Computed values

formula; symmetry; case; theory; remark; electronic heat capacity coefficient γ [mJ/(mol K²)]
zirconium iron arsenide Zr₆FeAs₂; P-62m; -; PBEsol+DMFT; -; 30.969
Mg2TiAu3; P4/mmm; (110) surface, 8.9 Å film; PBEsol+DMFT; -; 21.576
intermetallic VRh; Pmma; -; PBEsol+DMFT; -; 9.010
YVGe; P4/nmm; -; PBEsol+DMFT; -; 15.708
Mg2Ni4AsP3; Amm2; -; PBEsol+DMFT; -; 10.22
intermetallic CoPtAl₂; P4/mmm; -; PBEsol+DMFT; -; 4.000
Ti₄CO₂N; P4/mmm; 1:1 superlattice; PBEsol+DMFT; -; 12.600
intermetallic Nb₈Re; I4/mmm; -; PBEsol+DMFT; -; 27.810
V2PtSi2; P4/mbm; (100) surface, 6.2 Å film; PBEsol+DMFT; -; 11.115
chromium silicide Cr₁₁Si₅; Pm-3m; -; PBEsol+DMFT; -; 94.03
CaRh3Ga2; P6/mmm; -; PBEsol+DMFT; -; 7.956
ruthenium(IV) sulfide (RuS2); P4₂/mnm; -; PBEsol+DMFT; -; 3.033
CrAlB; P2/m; -; PBEsol+DMFT; -; 5.304
titanium telluride Ti₃Te; Pm-3n; +1% strain applied along the [001] axis; PBEsol+DMFT; -; 19.464
calcium manganese rhodium arsenide CaMnRhAs₂; F222; -; PBEsol+DMFT; -; 11.795
barium calcium niobium boride BaCaNb₂B₈; Immm; -; PBEsol+DMFT; -; 10.75
calcium iron iridium phosphide CaFeIrP₂; I-4m2; (100) slab, film thickness 7.8 Å; PBEsol+DMFT; doubtful: the cells may differ in a second way, such as a distortion that only some of them made, so their differences needn't come from the stated change; 15.985
intermetallic MgLaNi₂Al₂; P-3m1; -; PBEsol+DMFT; -; 10.578
intermetallic CuNiPt₂; P-1; -; PBEsol+DMFT; -; 20.720
K2LaRuO6; Fm-3m; -; PBEsol+DMFT; -; 18.64
intermetallic CuAuNiSn₂; P3m1; -; PBEsol+DMFT; -; 4.245
T′-La2CuO4; I4/mmm; +2% biaxial strain in the (001) plane; PBEsol+DMFT; doubtful: the run may have ended in a false, metastable or unconverged electronic or spin state; 4.046
Zr₃V₃C₅N; P4/mmm; -; PBEsol+DMFT; -; 40.00
RhPt2Zn; C2/m; -; PBEsol+DMFT; -; 7.520
D019 Ti3Sn; P63/mmc; -; PBEsol+DMFT; -; 14.492
TiV₃S₅Te₃; P3m1; -; PBEsol+DMFT; -; 67.27
intermetallic Ta₂MoFe; P4/mmm; -; PBEsol+DMFT; -; 9.624
CoAl12; Im-3; (001) surface, 3.7 Å film; PBEsol+DMFT; -; 11.08
hafnium niobium carbide HfNbC₂; R-3m; -; PBEsol+DMFT; -; 3.192
intermetallic TaRhCoZn; F-43m; under biaxial strain of +3.6% in the (110) plane; PBEsol+DMFT; -; 10.840
titanium platinum silicide TiPtSi; P-62m; -; PBEsol+DMFT; -; 3.906
intermetallic NiIr₂; P-3m1; -; PBEsol+DMFT; -; 10.224